Calculated properties

## La2RhAu3Al4 in P-4m2
DFT-r2SCAN results
ω$_{p}$: 4.09 eV
root-mean-square Fermi velocity: 4.85 ×10⁵ m/s
electrical resistivity times electron MFP: 15.0 ×10⁻¹⁶ Ω m²
lowest Drude plasma frequency: 2.33 eV
max. plasma freq.: 4.73 eV
ρλ product along the best axis: 11.1 ×10⁻¹⁶ Ω m²